crystal, space group, case, theory, energy relative to the NiAs type structure [meV/atom]
hexagonal SnTe (tin(II) telluride), "P6₃/mmc, No. 194", from an initial WZ structure, RPA@r2SCAN, 144.6